Calculated properties

Formula & Method & Interface separation energy [J/m2] & Minimum interfacial distance [Å] & Interfacial dipole energy [eV] \\
\hline
NaCl (100) [Fm$\bar{3}$m] covered by ZnPtF$_6$ (11$\bar{2}$0) [R$\bar{3}$] & r2SCAN+rVV10 & 0.45 & 2.21 & 1.36 \\